Computed values

crystal  space group  method  remark  result
Br2I2Cl2  P-1, triclinic  HSE06+D3  -  unit cell volume 206.3 Å³; number of atoms in the cell 6
PdCs2Se8  I4_1/acd, tetragonal  optB86b-vdW  -  unit cell volume (88 atoms) 2873 Å³
La2Sn2O7  Fd-3m  hybrid DFT (HSE06)  -  cell volume V (Z = 8) 1225 Å³
Ta4GeSn3  P-43m, cubic  PET-OMat-S (machine-learned potential)  -  unit-cell volume (8 atoms) 237.0 Å³
Zr5Ge3B  P6_3/mcm, hexagonal  DFT (r2SCAN)  -  unit cell volume 324.7 Å³; number of atoms in the cell 18
GaInZn2Rh8Sc4  I4/mmm, tetragonal  DFT (r2SCAN)  -  volume of the conventional unit cell 488.1 Å³; number of formula units Z 2
Cu4LuYO8  I-4, tetragonal  SevenNet-l3i5 (machine-learned potential)  -  unit cell volume (Z = 2) 306.6 Å³; volume per atom 10.95 Å³
SnGaTi6  P-3m1, trigonal  DFT-PBE  -  unit cell volume 275.8 Å³; number of formula units Z 2
AuH3SI3  Pc, monoclinic  r2SCAN+rVV10  -  cell volume V (16 atoms) 394.7 Å³; volume per atom 24.67 Å³
ScNbO4  I41md  DFT (r2SCAN)  -  unit cell volume 285.4 Å³; number of formula units Z 4
Ni4Ti  R-3m, rhombohedral  DFT-PBEsol  -  unit cell volume (hexagonal axes) 169.8 Å³; number of atoms in the cell 15; volume per atom 11.32 Å³
AgI  Fm-3m  DFT-PBE  -  unit cell volume (8 atoms) 234.4 Å³; volume per atom 29.30 Å³
MgPdHg  P-3m1  DFT (r2SCAN)  -  cell volume V 105.4 Å³; number of formula units Z 2; volume per atom 17.57 Å³
MgTe  R3m, rhombohedral  TM  -  conventional cell volume (hexagonal axes) 596.7 Å³; number of formula units Z 9
HfPdBi2O6  P2_1/c, monoclinic  r2SCAN+rVV10  -  unit-cell volume 286.0 Å³; number of formula units Z 2
PdSr6N  C2/m, monoclinic  r2SCAN+rVV10  -  unit cell volume (Z = 2) 610.7 Å³
Bi2Sr  Cmcm, orthorhombic  DFT-PBEsol  -  volume of the unit cell 387.6 Å³; number of formula units Z 4; volume per atom 32.30 Å³
ZrYSi2  P2_1/m, monoclinic  DFT (r2SCAN)  -  unit cell volume 156.3 Å³; number of atoms in the cell 8
AlTi2N  P6_3/mmc, hexagonal  r2SCAN+rVV10  -  unit cell volume (8 atoms) 103.9 Å³
Ag2Co2Ca3SrN2  Fmmm, orthorhombic  DFT (r2SCAN)  -  volume of the unit cell 748.3 Å³; number of atoms in the cell 40
AlAgAu2  R-3m, rhombohedral  BEEF-vdW  -  volume of the conventional unit cell (hexagonal axes) 217.6 Å³; number of formula units Z 3
CaFe2O4  Pnma  r2SCAN+U  -  volume of the conventional unit cell (28 atoms) 298.8 Å³; volume per atom 10.67 Å³
InGaN2  P-4m2, tetragonal  PET-OMat-S (machine-learned potential)  -  conventional cell volume 55.25 Å³; number of formula units Z 1
Cu2CoMo  P4/mmm, tetragonal  DFT (r2SCAN)  doubtful: it relaxed to a cell whose proportions differ from the given one's by over 8%  volume of the unit cell (Z = 1) 50.66 Å³